Simulation summary

DFT-PBEsol predicts that Rb [Im-3m] has a λ of 0.165 and an electronic mean free path at T = 300 K of 19.05 nm.